Calculated properties

ordered YSb₀.₂P₀.₈ [R3̄m, No. 166] by DFT (r2SCAN) -> heat of formation -1.8 eV per atom
UTiO₅ [C2/c, No. 15] by hybrid DFT (HSE06) -> theoretical energy band gap 3.5 eV